Calculated properties

| Compound | Space group | Method | Result |
|---|---|---|---|
| SrFe<sub>3</sub>(CO<sub>3</sub>)<sub>4</sub> | No. 146 | r²SCAN+U | volume of the unit cell (hexagonal axes) 655.2 Å³; number of atoms in the cell 60; volume per atom 10.92 Å³ |
| In2SiS | R3m | LDA | cell volume (hexagonal axes, 12 atoms) 315.0 Å³ |
| Ca<sub>2</sub>Ti<sub>2</sub>MnO<sub>8</sub> (calcium titanium manganese oxide) | No. 12 | PBEsol | cell volume V 306.9 Å³; number of atoms in the cell 26 |
| TaRhPt | Imm2 | MS-PBEl | volume of the conventional unit cell (6 atoms) 91.43 Å³ |
| Cs2TlTaS4 | I-42m | r²SCAN+rVV10 | unit cell volume 531.0 Å³; number of formula units Z 2 |
| Mo2O3 | R-3c | r²SCAN+U+rVV10 | conventional cell volume (hexagonal axes) 358.2 Å³; number of atoms in the cell 30; volume per atom 11.94 Å³ |
| Hf<sub>2</sub>Zr<sub>2</sub>Ir<sub>2</sub>CoNi | No. 115 | SevenNet-l3i5 (machine-learned potential) | unit cell volume 137.3 Å³; number of atoms in the cell 8 |
| VPt<sub>2</sub>S<sub>5</sub>Se | No. 156 | r²SCAN+D3(BJ) | cell volume (Z = 1) 171.2 Å³; volume per atom 19.03 Å³ |
| KSi | I41/acd | r²SCAN | unit cell volume (64 atoms) 1928 Å³; volume per atom 30.12 Å³ |
| CsC<sub>8</sub>Te | No. 12 | r²SCAN+rVV10 | unit cell volume 754.4 Å³; number of formula units Z 4; volume per atom 18.86 Å³ |
| ZrSnTe | P4/nmm | r²SCAN+rVV10 | cell volume 145.9 Å³; number of atoms in the cell 6 |
| Rh<sub>2</sub>O<sub>3</sub>(III) | - | r²SCAN | cell volume V 414.4 Å³; number of atoms in the cell 40; volume per atom 10.36 Å³ |